Computed values

[HSE06] α-Li3N: formation energy per atom = -0.38 eV/atom; vs experimental value: formation enthalpy = -164 kJ/mol
[r2SCAN+rVV10] YCuTe2 in Pnma: formation energy per atom = -1.04 eV/atom
[HSE06] trigonal ZrTiGeS6 in P3m1, #156 (remark: doubtful: it includes the strain energy of another functional's geometry): formation energy per atom = -1.09 eV/atom
[PET-OMat-S (machine-learned potential)] monoclinic RbNa2Ce3S6 (rubidium sodium cerium sulfide) in C2/m, #12: formation energy per atom = -1.74 eV/atom
[rVV10] monoclinic Mg2CdZnTe4 (magnesium cadmium zinc telluride) in Cm, #8 (remark: doubtful: it includes the strain energy of another functional's geometry): formation energy per atom = -0.62 eV/atom
[WC] FeRuRhGe in F-43m (remark: doubtful: it includes the strain energy of another functional's geometry): formation energy per atom = -0.23 eV/atom
[r2SCAN+U] CeVO4Cl in C2/m: formation energy per atom = -2.82 eV/atom
[PBEsol] rhombohedral Be3ZnS3Se in R3m, #160: formation energy per atom = -0.91 eV/atom
[r2SCAN] orthorhombic Ti3Co2Si3 (titanium cobalt silicide) in Cmcm, #63: formation energy per atom = -0.73 eV/atom
[PET-OMat-S (machine-learned potential)] orthorhombic intermetallic Mn5Al6 in Immm, #71: formation energy per atom = -0.23 eV/atom
[PBEsol] Y2AuSn in Amm2: formation energy per atom = -0.85 eV/atom
[r2SCAN] PdPtGe2 in Pmc21: formation energy per atom = -0.45 eV/atom
[r2SCAN+rVV10] trigonal GeSi2 in P-3m1, #164: formation energy per atom = 0.01 eV/atom
[r2SCAN+rVV10] RbMnP in P4/nmm: formation energy per atom = -0.66 eV/atom
[r2SCAN] tetragonal LaRhIrSnP in P4/nmm, #129: formation energy per atom = -0.95 eV/atom
[r2SCAN] Cu5ZnGe in Cmmm: formation energy per atom = 0.06 eV/atom